Computed values

With HSE06, we obtain for tin(II) fluoride [P41212, #92] a complexity factor of the electrons in HSE06 of 2.7, an electron mass in HSE06, in the lightest direction of 0.71 mₑ, an electron mass in HSE06, in the heaviest direction of 0.94 mₑ, a least vertical distance from the electrons' band to the next, near its edge, in HSE06 of 0.00 eV, an assured complexity factor of the electrons in HSE06 of 2.7 and an assured density-of-states mass of the electrons in HSE06 of 1.65 mₑ.

Calculations on Al2GaAs3 [P63mc, #186] with HSE06 yield a complexity factor of the electrons in HSE06 of 1, an electron mass in HSE06, in the lightest direction of 0.10 mₑ, an electron mass in HSE06, in the heaviest direction of 0.28 mₑ, a least vertical distance from the electrons' band to the next, near its edge, in HSE06 of 0.10 eV, an assured complexity factor of the electrons in HSE06 of 1 and an assured density-of-states mass of the electrons in HSE06 of 0.13 mₑ.